First-principles data

compound, space group, case, method, remark, result
SnHg2ZnTe4, "R3m, no. 160", -, HSE06, doubtful: it includes the strain energy of another functional's geometry, formation energy -0.19 eV per atom
Zr6C5, C2/m, -, PBEsol, -, lowest optical phonon at the zone centre (negative if imaginary) 185.1 cm⁻¹; electron-phonon coupling constant λ 0.249; electrons' mean free path at 300 K 11.51 nm
CrNiRh2, Pmmm, -, r2SCAN, -, mean Bader charge (Cr) 0.91 e; mean Bader charge (Ni) 0.10 e; mean Bader charge (Rh) -0.50 e
kiddcreekite (Cu6SnWS8), -, Sb substituting for Sn, r2SCAN with HSE06 band edges, -, unpaired electrons (charge +1) 0.00; unpaired electrons (charge 0) 1; unpaired electrons (charge -1) 0.00
HfZr2Ni4Bi2Sb2, I-42m, -, r2SCAN, -, mean electron effective mass 0.81 electron masses
MgLa2TiO6, "C2/m, no. 12", -, WC, -, calculated band gap 3.32 eV
Na2AgCl3, "Immm, no. 71", under biaxial strain of -2% in the (001) plane, PBEsol+D3(BJ), without LO-TO splitting, highest zone-center phonon frequency 271 cm⁻¹
HfRhPdAl, F-43m, -, r2SCAN, -, states at Fermi level with spin-orbit coupling 0.55 per eV per atom
Mg(0001)–1L PtSe2 interface, -, -, r2SCAN+rVV10, the sheet didn't stay whole, unrelaxed work of separation 1.38 J/m²; spacing 2.23 Å; work function of the contact 3.74 eV; change of vacuum level on adding the sheet 1.26 eV
LaAl, "Pbcm, no. 57", -, r2SCAN, -, reflectance (450 nm) 62 %; reflectance (550 nm) 62 %; reflectance (633 nm) 61 %; reflectance (650 nm) 61 %
CuGeSe3, "P21/m, no. 11", -, r2SCAN+rVV10, -, layer spacing in the crystal 4.80 Å; shortest contact between layers 3.17 Å
Mg2AsBr, "I-42d, no. 122", -, r2SCAN, -, volume 28.4 Å³ per atom
scheelite-type BaWO4, "I41/a, no. 88", -, HSE06, -, calculated band gap 6.42 eV
SmAuAs2, "Cmce, no. 64", -, r2SCAN, -, states at the Fermi level 0.15 per eV per atom
Cu2CoCrO4, "P-3m1, no. 164", -, r2SCAN+U, -, net magnetic moment 0.00 μB per atom
C10H10N2NaO4ReS2, "P-1, no. 2", -, r2SCAN+rVV10, -, "electrons per atom (filled shells, N 2p) 3.7; band centre from the valence band top (filled shells, N 2p) -5.14 eV; electrons per atom (filled shells, H 1s) 0.6; band centre from the valence band top (filled shells, H 1s) -6.25 eV; electrons per atom (filled shells, S 3p) 4.3; band centre from the valence band top (filled shells, S 3p) -2.84 eV"
LiUAsO, "P4/nmm, no. 129", -, r2SCAN, -, magnetisation 0.35 T
MgY2Te4, "R-3m, no. 166", in the MgBi2Te4 lattice, BEEF-vdW, -, calculated band gap 1.34 eV
C14H12Br2CoO6, C2/c, -, r2SCAN+rVV10, -, quadrupole coupling size (Br) 557 MHz; highest NQR line (Br) 278 MHz
TlBr(110) (Pm-3m) covered by AlSb(110) (F-43m), -, -, r2SCAN+rVV10, -, work of separation 0.40 J/m²; shortest distance across 2.45 Å; interface dipole 0.75 eV
Ni2Pd3Cu, "P-3m1, no. 164", -, r2SCAN, -, net magnetic moment 0.42 μB per atom
Zr2TiNi2Pd2As4, "Pm, no. 6", -, r2SCAN, -, states at the Fermi level per eV per atom of its element (Zr 4d) 0.16; states at the Fermi level per eV per atom of its element (Ti 3d) 0.28; states at the Fermi level per eV per atom of its element (Ni 3d) 0.15; states at the Fermi level per eV per atom of its element (Pd 4d) 0.061; states at the Fermi level per eV per atom of its element (As 4s) 0.003; states at the Fermi level per eV per atom of its element (As 4p) 0.062
a-Sc0.7Zr0.3O1.65/4H-SiC, -, -, r2SCAN, a learned potential made the glass, insulator density 4.135 g/cm³; insulator's optical permittivity 4.194
ZrWSi, "Pnma, no. 62", "(1 0 0) slab, film thickness 10.4 Å", PBEsol, -, calculated band gap 0.00 eV
NiMn31N32, "I4/mmm, no. 139", -, r2SCAN, -, volume 9.2 Å³ per atom
YZrZn2, "Fm-3m, no. 225", -, SevenNet-l3i5 (machine-learned potential), without LO-TO splitting, highest zone-center phonon frequency 168 cm⁻¹
K2PdH2F8, "P21/c, no. 14", -, r2SCAN, -, calculated band gap 2.44 eV
YSc2N3, "P-3m1, no. 164", -, r2SCAN shifted to the HSE06 gap, -, refractive index at 589 nm (across c) 3.47; refractive index at 589 nm (along c) 3.45
BiFe2PaO8, I-4m2, -, r2SCAN+U, -, formation energy -2.02 eV per atom
Rb2CaHg2Se4, "C2/m, no. 12", -, r2SCAN + spin-orbit coupling, -, valence spin splitting 0.00 meV; valence spin splitting coefficient α 0.00 eV Å; conduction spin splitting 0.00 meV; conduction spin splitting coefficient α 0.00 eV Å
film of TiN(100) (Fm-3m) on PrOCl(001) (P4/nmm), -, -, r2SCAN+rVV10 with HSE06 band edges, this method failed a lab check: a barrier's change between two metals on one substrate; 4f levels left out, electron barrier 0.800 eV; hole barrier 5.09 eV
K4Ni3O6, P1, -, r2SCAN+U, -, elastic constant (C45) -2.6 GPa; elastic constant (C46) -0.6 GPa; elastic constant (C56) 0.8 GPa